First-principles data

DFT (PBEsol) gives Au2AsPO8 (C2) a conventional cell volume of 361.0 Å³, a number of atoms in the cell of 24 and a volume per atom of 15.04 Å³.

r2SCAN+rVV10 predicts that Au₂MoO₄(CO₂) (P1̄) has a volume of the unit cell (40 atoms) of 571.2 Å³.

DFT (PBEsol) gives ZrVN2 (R-3m) a volume of the unit cell (hexagonal axes) of 121.4 Å³ and a number of atoms in the cell of 12.

DFT (PBEsol) predicts that sodium bromate (P2₁3) has a unit cell volume of 298.2 Å³ and a number of formula units Z of 4.

PET-OMat-S (machine-learned potential) gives Hg₃Zn₃S₅Se (P3m1) a cell volume (Z = 1) of 288.2 Å³.

WC predicts that Pb₂TiTaO₆ (P4/mmm) has a unit-cell volume (Z = 1) of 127.5 Å³.

PBE+D3(BJ) predicts that W₃ZrSe₈ (P6̄m2) has a unit-cell volume (12 atoms) of 249.9 Å³ and a volume per atom of 20.83 Å³.

r2SCAN+rVV10 gives MgSiSe₃ (P2₁/c) a cell volume of 510.8 Å³ and a number of formula units Z of 4.

PBE+D3(BJ) predicts that WMo₂ReS₈ (P3m1) has a cell volume V (Z = 1) of 206.0 Å³.

DFT (LDA) predicts that spessartine garnet Mn₃Al₂Si₃O₁₂ has a unit cell volume (160 atoms) of 1512 Å³.

OFR2 predicts that monoclinic nickel diphosphide has a unit cell volume of 174.0 Å³, a number of atoms in the cell of 12 and a volume per atom of 14.50 Å³.

DFT (LDA) predicts that Y₂SSe₂ (R3̄m) has a unit cell volume (hexagonal axes) of 378.3 Å³, a number of formula units Z of 3 and a volume per atom of 25.22 Å³.

DFT (LDA) gives tungsten mononitride (P6₃mc) a unit cell volume of 158.0 Å³ and a number of formula units Z of 8.

DFT (PBEsol) predicts that Ti4Mo (I4/m) has a unit cell volume of 162.0 Å³ and a number of atoms in the cell of 10.

revPBE gives lutetium oxide (P3̄m1) a unit cell volume of 66.95 Å³ and a number of formula units Z of 1.

DFT (r2SCAN) predicts that Ca3BiMn4O12 (Pm) has a unit-cell volume (Z = 1) of 213.8 Å³.

r2SCAN+rVV10 gives P2S7 (P-1) a unit cell volume (18 atoms) of 429.3 Å³.

PET-OMAD-S+D3(BJ) (machine-learned potential) gives zinc thiogallate (R3̄m) a volume of the conventional unit cell (hexagonal axes) of 403.2 Å³ and a number of atoms in the cell of 21.

hybrid DFT (HSE06) predicts that Sc₄PdPt₂Ga (R3̄m) has a volume of the conventional unit cell (hexagonal axes, Z = 3) of 433.7 Å³ and a volume per atom of 18.07 Å³.

DFT (r2SCAN) gives HfCo₂Zn (Fm3̄m) a volume of the unit cell (Z = 4) of 217.0 Å³.

PET-OMAD-S (machine-learned potential) gives Sc2PdAg (Fm-3m) a cell volume V of 292.1 Å³ and a number of formula units Z of 4.

DFT (r2SCAN) predicts that BaCdH₄ (Cmc2₁) has a conventional cell volume (Z = 4) of 355.2 Å³.

optB88-vdW predicts that ZrTiSn₂S₂Se₆ (Cm) has a volume of the unit cell (24 atoms) of 602.2 Å³.

DFT (LDA) gives zinc selenide (R3̄m) a volume of the unit cell (hexagonal axes) of 287.3 Å³, a number of formula units Z of 6 and a volume per atom of 23.94 Å³.